Simulation summary

At the r2SCAN+U level, RhCuNaCl6 in C2/c, monoclinic shows a minimum Cu–Cl interatomic distance of 2.30 Å, a minimum Rh–Cl interatomic distance of 2.33 Å and a minimum Na–Cl interatomic distance of 2.76 Å.
According to r2SCAN meta-GGA, ThNbN3 in Cmcm has an average electron effective mass of 0.72 mₑ.
According to r2SCAN+U, NiSc2O5 in Pbcn has a formation energy of -2.66 eV per atom.
According to r2SCAN meta-GGA, a (30-31)-oriented surface of hexagonal Mn3Ge in P6_3/mmc, hexagonal has a work function Φ of 4.26 eV.